First-principles data

Q: What does r²SCAN give for Y5Si2Bi (I4/mcm)?
A: The principal EFG component Vzz at the Si site is 1.30 ×10²¹ V/m², the asymmetry parameter of the electric field gradient at Si is 0.89, the principal EFG component Vzz at the Bi site is 3.92 ×10²¹ V/m², the asymmetry parameter of the electric field gradient at Bi is 0.00, the absolute value of eQV_zz/h at the bismuth nucleus is 40.0 MHz and the highest nuclear quadrupole resonance frequency of bismuth is 6.67 MHz.

Task: estimate the r²SCAN result for Rb3NaPb4 (Cmcm).
Answer: principal EFG component Vzz at the Na site -1.50 ×10²¹ V/m², asymmetry parameter of the electric field gradient at Na 0.03, absolute value of eQV_zz/h at the sodium nucleus 3.76 MHz and highest nuclear quadrupole resonance frequency of sodium 1.88 MHz

Q: What does r²SCAN give for TiRhIrCu (Pmmm)?
A: The principal EFG component Vzz at the Cu site is -1.73 ×10²¹ V/m², the asymmetry parameter of the electric field gradient at Cu is 0.50, the absolute value of eQV_zz/h at the copper nucleus is 9.20 MHz and the highest nuclear quadrupole resonance frequency of copper is 4.79 MHz.

Task: estimate the r2SCAN+U result for CsLiCeCl5 (C2/c).
Answer: principal EFG component Vzz at the Cs site 7.91 ×10²¹ V/m², asymmetry parameter of the electric field gradient at Cs 0.07, absolute value of eQV_zz/h at the cesium nucleus 0.656 MHz, highest nuclear quadrupole resonance frequency of cesium 0.141 MHz, principal EFG component Vzz at the Li site -0.022 ×10²¹ V/m² and asymmetry parameter of the electric field gradient at Li 0.91

Q: What does r²SCAN give for ZrZn2In (P4/mmm)?
A: The principal EFG component Vzz at the Zr site is -2.08 ×10²¹ V/m², the asymmetry parameter of the electric field gradient at Zr is 0.00, the absolute value of eQV_zz/h at the zirconium nucleus is 8.87 MHz, the highest nuclear quadrupole resonance frequency of zirconium is 2.66 MHz, the principal EFG component Vzz at the Zn site is 5.15 ×10²¹ V/m² and the asymmetry parameter of the electric field gradient at Zn is 0.13.

Task: estimate the r2SCAN+rVV10 result for C16H8Cl2N2O2S2 (P-1).
Answer: principal EFG component Vzz at the Cl site 35.2 ×10²¹ V/m², asymmetry parameter of the electric field gradient at Cl 0.12, absolute value of eQV_zz/h at the chlorine nucleus 69.5 MHz and highest nuclear quadrupole resonance frequency of chlorine 34.8 MHz

Q: What does r2SCAN+rVV10 give for BaSrIr (P2_1/m)?
A: The principal EFG component Vzz at the Ba site is -11.0 ×10²¹ V/m², the asymmetry parameter of the electric field gradient at Ba is 0.15, the absolute value of eQV_zz/h at the barium nucleus is 62.6 MHz, the highest nuclear quadrupole resonance frequency of barium is 31.4 MHz, the principal EFG component Vzz at the Sr site is -7.41 ×10²¹ V/m² and the asymmetry parameter of the electric field gradient at Sr is 0.36.

Q: What does r²SCAN give for Mg3IrSn3 (P6_3/mmc)?
A: The principal EFG component Vzz at the Mg site is 1.94 ×10²¹ V/m², the asymmetry parameter of the electric field gradient at Mg is 0.63, the absolute value of eQV_zz/h at the magnesium nucleus is 9.34 MHz, the highest nuclear quadrupole resonance frequency of magnesium is 2.63 MHz, the principal EFG component Vzz at the Sn site is -10.8 ×10²¹ V/m² and the asymmetry parameter of the electric field gradient at Sn is 0.82.

Task: estimate the r²SCAN result for In2GeF6 (Fm-3m).
Answer: principal EFG component Vzz at the In site 0.00 ×10²¹ V/m², principal EFG component Vzz at the Ge site 0.00 ×10²¹ V/m², principal EFG component Vzz at the F site 11.9 ×10²¹ V/m² and asymmetry parameter of the electric field gradient at F 0.00

Task: estimate the r2SCAN+U result for MnInTaO6 (P4_2nm).
Answer: principal EFG component Vzz at the Mn site 0.50 ×10²¹ V/m², asymmetry parameter of the electric field gradient at Mn 0.81, absolute value of eQV_zz/h at the manganese nucleus 3.99 MHz, highest nuclear quadrupole resonance frequency of manganese 1.09 MHz, principal EFG component Vzz at the In site 5.31 ×10²¹ V/m² and asymmetry parameter of the electric field gradient at In 0.08

Q: What does r2SCAN+rVV10 give for Rb2TiI4Br2 (C2/m)?
A: The principal EFG component Vzz at the Rb site is -0.64 ×10²¹ V/m², the asymmetry parameter of the electric field gradient at Rb is 0.14, the absolute value of eQV_zz/h at the rubidium nucleus is 2.06 MHz, the highest nuclear quadrupole resonance frequency of rubidium is 1.03 MHz, the principal EFG component Vzz at the Ti site is -3.02 ×10²¹ V/m² and the asymmetry parameter of the electric field gradient at Ti is 0.21.

Q: What does r²SCAN give for MgFeGa4 (Pmma)?
A: The principal EFG component Vzz at the Mg site is -1.39 ×10²¹ V/m², the asymmetry parameter of the electric field gradient at Mg is 0.40, the absolute value of eQV_zz/h at the magnesium nucleus is 6.71 MHz, the highest nuclear quadrupole resonance frequency of magnesium is 1.95 MHz, the principal EFG component Vzz at the Fe site is 4.15 ×10²¹ V/m² and the asymmetry parameter of the electric field gradient at Fe is 0.46.